Calculated properties

hybrid DFT (HSE06) predicts that SrSiO3 in Pm-3m has a unit cell volume (Z = 1) of 48.74 Å³. DFT (r2SCAN) gives Cs3Li3As2 in R-3m a unit cell volume (hexagonal axes) of 821.3 Å³, a number of formula units Z of 3 and a volume per atom of 34.22 Å³. hybrid DFT (HSE06) predicts that CdHgBe2Te4 in P3m1 has a conventional cell volume of 228.2 Å³ and a number of formula units Z of 1. PBE+D3(BJ) gives CsO3Cl in R3m a unit cell volume (hexagonal axes, Z = 3) of 308.8 Å³.